First-principles data

Crystal & Space group & Theory & Result \\
\hline
trigonal Ga₂NAs & P3m1 & PBE & cell volume V 277.7 Å³; number of formula units Z 4; volume per atom 17.36 Å³ \\
orthorhombic barium strontium fluoride (Ba₂SrF₆) & Immm & MS0 & cell volume V (18 atoms) 336.0 Å³; volume per atom 18.67 Å³ \\
monoclinic AgScSO₅ & C2/c & PBEsol & cell volume V 418.1 Å³; number of atoms in the cell 32 \\
hexagonal Sc-Au-Al compound ScAuAl & P-62m & r2SCAN & cell volume V (Z = 3) 166.0 Å³; volume per atom 18.45 Å³ \\
trigonal tungsten tin sulfide (WSnS₄) & P-3m1 & optB86b-vdW & cell volume V (Z = 2) 241.0 Å³ \\
triclinic Cs₂Ge₂ICl₂Br₃ & P1 & PET-OMat-S+D3(BJ) (machine-learned potential) & cell volume V 357.8 Å³; number of atoms in the cell 10 \\
orthorhombic Zr-Au-Ag compound Zr₂AuAg & Pmmm & OFR2 & cell volume V 76.39 Å³; number of formula units Z 1; volume per atom 19.10 Å³ \\
chalcopyrite silver aluminum ditelluride & - & r²SCAN+D3(BJ) & cell volume V 482.8 Å³; number of atoms in the cell 16 \\
tetragonal AgIn₂PS₂ & I-4m2 & PBEsol & cell volume V (Z = 2) 292.8 Å³; volume per atom 24.40 Å³ \\
CsLaSSe & R3m & HSE06 & cell volume V (hexagonal axes) 413.2 Å³; number of atoms in the cell 12; volume per atom 34.43 Å³ \\
rhombohedral lithium calcium nitride (Li₂Ca₂N) & R-3m & r²SCAN+rVV10 & cell volume V (hexagonal axes) 359.8 Å³; number of atoms in the cell 15 \\
LiNiZrN2 & P3m1 & r2SCAN & cell volume V (Z = 1) 51.15 Å³ \\
monoclinic hafnium zirconium platinum selenide (Hf₂ZrPt₂Se₁₀) & Cm & rev-vdW-DF2 & cell volume V (Z = 2) 720.5 Å³ \\
cubic silver cobalt phosphide (AgCoP) & F-43m & HSE06 & cell volume V (12 atoms) 194.4 Å³ \\
BaSrAu3Al4As & Pmm2 & r²SCAN+SOC & cell volume V (Z = 1) 218.8 Å³; volume per atom 21.88 Å³ \\
Rb2BaNpSe4 & P2/m & r²SCAN+rVV10 & cell volume V 274.2 Å³; number of atoms in the cell 8; volume per atom 34.27 Å³ \\